Simulation summary

Ag₂CeBa₂S₅ in C2/m, #12; r2SCAN+rVV10; energy of formation -1.70 eV/atom